Calculated properties

compound & space group & functional & result \\
\hline
SeO2 & P42/mbc & HSE06+D3(BJ) & cell volume 344.9 Å³; number of formula units Z 8 \\
Sc3As2S & P-3m1 & PET-OMAD-S (machine-learned potential) & conventional cell volume 113.6 Å³; number of formula units Z 1; volume per atom 18.93 Å³ \\
half-Heusler TiPtSn & F-43m & optB86b-vdW & cell volume V 237.0 Å³; number of formula units Z 4; volume per atom 19.75 Å³ \\
Ba4SiGe3O12 & P1 & MACE-MPA-0 (machine-learned potential) & volume of the unit cell (20 atoms) 351.0 Å³; volume per atom 17.55 Å³ \\
Hf₃IrAl₃Si₂ & No. 189 & optB88-vdW & unit cell volume 150.6 Å³; number of formula units Z 1 \\
Sn₂GeSi & No. 12 & GFN1-xTB (tight binding) & unit-cell volume 435.2 Å³; number of formula units Z 4; volume per atom 27.20 Å³ \\
CsSrI3 & Pm-3m & r²SCAN+rVV10 & volume of the unit cell 256.9 Å³; number of formula units Z 1; volume per atom 51.38 Å³ \\
Mo₃Mn₂C & No. 213 & r2SCAN & volume of the unit cell (24 atoms) 320.2 Å³ \\